DFT results

Within r²SCAN, Co2RhPd (P4/mmm) is found to have a resistivity–mean free path product along the worst axis of 11.0 ×10⁻¹⁶ Ω m² and a transport spin polarisation of 38 %.
Mg₃TcN₄ (magnesium technetium nitride) (Pmn2₁, No. 31) was studied in r²SCAN, where its resistivity–mean free path product along the worst axis equals 342 ×10⁻¹⁶ Ω m² and its transport spin polarisation equals 100 %.
La₂NiAu₃Ge₄ (lanthanum nickel gold germanide) (P4̄m2, No. 115) was studied in r²SCAN, where its resistivity–mean free path product along the worst axis equals 25.2 ×10⁻¹⁶ Ω m².
Within r²SCAN, the Y-Ir-Zn compound YIr₄Zn₈ (I4/mmm, No. 139) is found to have a resistivity–mean free path product along the worst axis of 19.2 ×10⁻¹⁶ Ω m².
Within r²SCAN, Sr3Ga2Ge4 (C2/m) is found to have a resistivity–mean free path product along the worst axis of 360 ×10⁻¹⁶ Ω m².
Au₃Sn₂Sb (gold tin antimonide) (C2/c, No. 15) was studied in r²SCAN, where its resistivity–mean free path product along the worst axis equals 26.7 ×10⁻¹⁶ Ω m².
ordered In₀.₆Ga₀.₄ (P4/mbm, No. 127) was studied in r²SCAN, where its resistivity–mean free path product along the worst axis equals 10.9 ×10⁻¹⁶ Ω m².
Within r²SCAN, Y4RhIn (C2/c) is found to have a resistivity–mean free path product along the worst axis of 37.7 ×10⁻¹⁶ Ω m² and a transport spin polarisation of 1 %.
the Y-Pt-Cu compound Y₂Pt₃Cu (P6₃/mmc, No. 194) was studied in r²SCAN, where its resistivity–mean free path product along the worst axis equals 30.8 ×10⁻¹⁶ Ω m².
MgZr2Rh (P4mm) was studied in r²SCAN, where its resistivity–mean free path product along the worst axis equals 24.3 ×10⁻¹⁶ Ω m².
Ca2Rh2ZnAl (Ibam) was studied in r²SCAN, where its resistivity–mean free path product along the worst axis equals 31.5 ×10⁻¹⁶ Ω m².
Within r²SCAN, Zr4ZnIn (C2/m) is found to have a resistivity–mean free path product along the worst axis of 27.7 ×10⁻¹⁶ Ω m².
P₂SSc₆ (P2₁/c, No. 14) was studied in r²SCAN, where its resistivity–mean free path product along the worst axis equals 33.6 ×10⁻¹⁶ Ω m².
Ni5Pt7 (Pm) was studied in r²SCAN, where its resistivity–mean free path product along the worst axis equals 15.4 ×10⁻¹⁶ Ω m² and its transport spin polarisation equals 36 %.
F₇Mn₆O₅ (P1, No. 1) was studied in r2SCAN+U, where its resistivity–mean free path product along the worst axis equals 356 ×10⁻¹⁶ Ω m² and its transport spin polarisation equals 100 %.
Rb₄Pu₃ZrS₈ (rubidium plutonium zirconium sulfide) (R3̄m, No. 166) was studied in r2SCAN+rVV10, where its resistivity–mean free path product along the worst axis equals 273 ×10⁻¹⁶ Ω m² and its transport spin polarisation equals 100 %.
VMoMn4 (C2) was studied in r²SCAN, where its resistivity–mean free path product along the worst axis equals 42.3 ×10⁻¹⁶ Ω m².
MnRh4Ir (Cmmm) was studied in r²SCAN, where its resistivity–mean free path product along the worst axis equals 10.1 ×10⁻¹⁶ Ω m² and its transport spin polarisation equals 16 %.
IrNb₃S₈ (iridium niobium sulfide) (C2/c, No. 15) was studied in r2SCAN+rVV10, where its resistivity–mean free path product along the worst axis equals 298 ×10⁻¹⁶ Ω m².
Within r²SCAN, TiPd₆Te (titanium palladium telluride) (P4/mmm, No. 123) is found to have a resistivity–mean free path product along the worst axis of 18.5 ×10⁻¹⁶ Ω m².
the Ca-Ru-Pd-Ga compound CaRuPd₂Ga₄ (R3̄m, No. 166) was studied in r²SCAN, where its resistivity–mean free path product along the worst axis equals 56.3 ×10⁻¹⁶ Ω m².
Within r²SCAN, Ca₄GeInN₂ (Amm2, No. 38) is found to have a resistivity–mean free path product along the worst axis of 855 ×10⁻¹⁶ Ω m².
Within r²SCAN, the Y-Ni-Al compound YNiAl₃ (Pnma, No. 62) is found to have a resistivity–mean free path product along the worst axis of 46.1 ×10⁻¹⁶ Ω m².
the Mo-Rh-Cu compound MoRhCu (Imm2, No. 44) was studied in r²SCAN, where its resistivity–mean free path product along the worst axis equals 15.7 ×10⁻¹⁶ Ω m².
ErPdIn (P-62m) was studied in r²SCAN, where its resistivity–mean free path product along the worst axis equals 25.1 ×10⁻¹⁶ Ω m².
Within r²SCAN, As₂BaCu₂MnO₂Sr (I4mm, No. 107) is found to have a resistivity–mean free path product along the worst axis of 122 ×10⁻¹⁶ Ω m² and a transport spin polarisation of 14 %.
Within r²SCAN, the Ni-Pd-Pt compound Ni₂Pd₂Pt (Immm, No. 71) is found to have a resistivity–mean free path product along the worst axis of 11.1 ×10⁻¹⁶ Ω m² and a transport spin polarisation of 26 %.
Within r²SCAN, the Mg-Ni-Pt-Ga compound MgNiPt₄Ga₂ (P4/mmm, No. 123) is found to have a resistivity–mean free path product along the worst axis of 36.5 ×10⁻¹⁶ Ω m².
Within r²SCAN, the Zr-Ir-Ga compound ZrIr₆Ga₅ (Cmmm, No. 65) is found to have a resistivity–mean free path product along the worst axis of 25.7 ×10⁻¹⁶ Ω m².
Within r²SCAN, the Sc-Ni-Ru compound Sc₅Ni₂Ru (I4/mcm, No. 140) is found to have a resistivity–mean free path product along the worst axis of 29.1 ×10⁻¹⁶ Ω m².
In (indium metal) (R3̄m, No. 166) was studied in r²SCAN, where its resistivity–mean free path product along the worst axis equals 8.29 ×10⁻¹⁶ Ω m².
Zr5Sb3Se (P63/mcm) was studied in r²SCAN, where its resistivity–mean free path product along the worst axis equals 25.7 ×10⁻¹⁶ Ω m².